DFT results

At the r²SCAN+rVV10 level, ordered Nd2YMgO5Br0.25Cl0.75 (P1, triclinic) shows a cell volume V of 591.2 Å³, a number of atoms in the cell of 40 and a volume per atom of 14.78 Å³.
According to r²SCAN+rVV10, KAmNb6Cl18 (R3) has a cell volume V (hexagonal axes) of 1904 Å³ and a number of formula units Z of 3.
According to r²SCAN, SrCaNi4Sn2 (P-6m2) has a cell volume V of 165.1 Å³ and a number of formula units Z of 1.
According to r²SCAN+U, PtNi2Li3O6 (C2/m, monoclinic) has a cell volume V (Z = 2) of 217.4 Å³ and a volume per atom of 9.060 Å³.
According to r²SCAN, AlNi2AgTe4 (I-42m, tetragonal) has a cell volume V of 423.3 Å³, a number of formula units Z of 2 and a volume per atom of 26.46 Å³.
According to r²SCAN+rVV10, PuLa2Cs3Te6 (C2/m, monoclinic) has a cell volume V (24 atoms) of 1013 Å³.
At the r²SCAN level, Sn3Se2Te (P2/m) shows a cell volume V of 347.5 Å³ and a number of formula units Z of 2.
At the r²SCAN level, L12 Cu3Al (Pm-3m) shows a cell volume V of 48.28 Å³ and a number of formula units Z of 1.
According to r²SCAN, Ba2TiS4 (Pnma) has a cell volume V (28 atoms) of 782.6 Å³ and a volume per atom of 27.95 Å³.
At the r²SCAN+rVV10 level, SiB3N3H4 (C2, monoclinic) shows a cell volume V of 479.2 Å³, a number of atoms in the cell of 44 and a volume per atom of 10.89 Å³.
At the r²SCAN+rVV10 level, Cd4Ag2PtRh (P4/mmm, tetragonal) shows a cell volume V (8 atoms) of 138.8 Å³ and a volume per atom of 17.35 Å³.
According to PET-MAD-S 1.6 (machine-learned potential), FeCrH (Pmma, orthorhombic) has a cell volume V of 46.21 Å³, a number of formula units Z of 2 and a volume per atom of 7.701 Å³.
According to GFN1-xTB (tight binding), B2NP (P-4m2, tetragonal) has a cell volume V of 70.11 Å³ and a number of formula units Z of 2.
According to GGA-PBEsol, ordered Hg0.5Mg0.5S (R3m, rhombohedral) has a cell volume V (hexagonal axes) of 287.5 Å³ and a number of atoms in the cell of 12.
According to PET-OMat-S (machine-learned potential), CaCu2 (Imma) has a cell volume V of 222.6 Å³ and a number of atoms in the cell of 12.
According to GGA-PBE, NiZn2Te3 (Imm2) has a cell volume V (Z = 2) of 328.6 Å³.